First-principles data

r2SCAN+U run on TmCrO₄ [I4₁22] finished: highest phonon frequency = 953 cm-1, mean phonon frequency = 375 cm-1, Debye temperature of the mean phonon frequency = 719 K, widest phonon gap = 277 cm-1, zero point energy = 69.7 meV/atom, isochoric specific heat at 298 K = 0.394 J/(g K)
r2SCAN+rVV10 run on MgHgCd2Se4 [I-42m] finished: highest phonon frequency = 302 cm-1, highest longitudinal phonon frequency at gamma = 302 cm-1, mean phonon frequency = 136 cm-1, Debye temperature of the mean phonon frequency = 260 K, widest phonon gap = 80 cm-1, zero point energy = 25.2 meV/atom